First-principles data

Task: estimate the DFT (r2SCAN) result for YSF (Pnma) (-3% biaxial strain in the (001) plane, other dimensions held).
Answer: lowest ω_opt(Γ) (< 0 if imaginary) 41.66 1/cm, average electronic part of the relative permittivity 4.285 and directionally averaged long-wavelength refractive index 2.070